Simulation summary

## Tl2AcReO6 in C2/m, No. 12
r²SCAN results
unit-cell volume: 327.6 Å³
number of formula units Z: 2
volume per atom: 16.38 Å³